Computed values

r2SCAN predicts that neutral $\mathrm{v_{Co}}$ in RuRh$_2$Co (P4/mmm, tetragonal) (supercell size: 32 atoms) has an average outward displacement of the defect's nearest neighbors of -0.002 angstrom and a max. displacement of host atoms of 0.039 angstrom.
r2SCAN predicts that NaSm$_3$GeS$_7$ (P6$_3$, hexagonal) has an electric field gradient V$_{zz}$ at Na of 0.39 ×10²¹ V/m², an EFG asymmetry parameter η at the Na site of 0.00, a Na NQCC (absolute value) of 0.984 MHz, a highest ν$_{NQR}$(Na) of 0.492 MHz, an electric field gradient V$_{zz}$ at Ge of -2.39 ×10²¹ V/m² and an EFG asymmetry parameter η at the Ge site of 0.00.
r2SCAN gives Na$_3$MoO$_3$F$_3$ (R3, rhombohedral) an electric field gradient V$_{zz}$ at Mo of 8.37 ×10²¹ V/m², an EFG asymmetry parameter η at the Mo site of 0.00, a Mo NQCC (absolute value) of 4.45 MHz, a highest ν$_{NQR}$(Mo) of 1.34 MHz, an electric field gradient V$_{zz}$ at O of 1.91 ×10²¹ V/m² and an EFG asymmetry parameter η at the O site of 0.48.
r2SCAN gives Ti$_3$Cu$_4$Ga$_4$ (Immm, orthorhombic) an average atomic basin volume of titanium from Bader analysis of 11.2 Å^3, an average atomic basin volume of copper from Bader analysis of 14.2 Å^3 and an average atomic basin volume of gallium from Bader analysis of 16.4 Å^3.
PBEsol predicts that CSi$_7$ (Pmm2, orthorhombic) has a wavenumber of the lowest-lying optical phonon at the Brillouin zone centre (negative if imaginary) of 122.4 cm-1.
r2SCAN+rVV10 gives amorphous Hf$_{15.6}$Si$_{10.2}$Zr$_{5.1}$Y$_3$O$_{66.2}$ (remark: a learned potential made the glass) a mass density ρ$_m$ of 6.284 g/cm3, an E-modulus of 106.315 GPa, an average number of nearest neighbors per cation of 5.629, a mean bond length ⟨d⟩ of 2.031 angstrom and an energy of formation of -3.480 eV per atom.
r2SCAN+rVV10 gives palladium (001) on strontium oxide (001) (rock salt structure) a vertical distance across the interface of 2.51 angstrom.
r2SCAN predicts that CaRu$_2$GeN (Cmcm, orthorhombic) has a g(E$_F$) of 0.51 per eV per atom.
a learned potential predicts that amorphous GeSbTeS (atomic ratio Ge:Sb:Te:S = 38:14:32.2:15.8) has a ρ$_{mass}$ of 5.073 g/cm3, a number density (ρ$_N$) of 33.662 atoms/nm³ and a mean coordination number ⟨r⟩ of 3.044.
r2SCAN predicts that the (21$\bar{1}$) face of Fe$_3$NbO$_6$ (Cc, monoclinic) (remark: may be polar) has a surface energy σ of 0.8 J/m².
r2SCAN+rVV10 gives Im-3m Li(100) on Pm-3m LaPd3(100), fit 2 a work of separation of 2.71 J/m², a shortest interatomic distance across the interface of 2.44 angstrom and a work function difference (Li minus LaPd$_3$) of -1.78 eV.
r2SCAN predicts that Nb$_6$CoGa$_2$ (P$\bar{6}$2m, hexagonal) has an unscreened plasma frequency of 3.39 eV, a Fermi velocity v$_F$ (rms) of 3.60 ×10⁵ m/s, an interconnect figure of merit ρλ of 16.5 ×10⁻¹⁶ Ω m², a lowest Drude plasma frequency of 2.42 eV, a max. plasma freq. of 4.77 eV and a resistivity–mean free path product along the best axis of 8.75 ×10⁻¹⁶ Ω m².